DFT results

At the SevenNet-0 (machine-learned potential) level, La₄MnPdN₄ (space group #65) shows a volume of the conventional unit cell (20 atoms) of 361.5 Å³. According to r2SCAN, NbAs (space group #109) has a volume of the unit cell of 140.6 Å³ and a number of atoms in the cell of 8. According to r2SCAN+rVV10, Sr₃Pt₂Sb₂I (space group #166) has a unit cell volume (hexagonal axes, 24 atoms) of 718.3 Å³ and a volume per atom of 29.93 Å³. According to HSE06, Sr₂CuZn (space group #160) has a volume of the conventional unit cell (hexagonal axes) of 407.9 Å³ and a number of formula units Z of 3. According to WC, NiCuIn4 (space group I422) has a conventional cell volume of 222.7 Å³, a number of atoms in the cell of 12 and a volume per atom of 18.56 Å³. At the rev-vdW-DF2 level, Sn₂HfF₈ (space group #12) shows a unit cell volume of 374.7 Å³ and a number of formula units Z of 2. According to r2SCAN, Ti₂SiN (space group #194) has a cell volume V of 97.84 Å³ and a number of atoms in the cell of 8. According to HSE06+D3, MnPSe₃ (space group #148) (remark: D3 may have made this false) has a unit cell volume (hexagonal axes, Z = 6) of 665.1 Å³. According to LDA, NiAgIn₄ (space group #123) has a unit cell volume of 122.5 Å³, a number of formula units Z of 1 and a volume per atom of 20.42 Å³. According to PBEsol, Pd₂AuTl (space group #123) has a conventional cell volume of 67.44 Å³ and a number of atoms in the cell of 4. According to rigid-ion Morse (force field), Li₂O (space group #62) has a unit cell volume (Z = 4) of 93.22 Å³. According to SevenNet-l3i5 (machine-learned potential), Zr3HfO8 (space group I-42m) has a cell volume of 558.2 Å³, a number of formula units Z of 4 and a volume per atom of 11.63 Å³.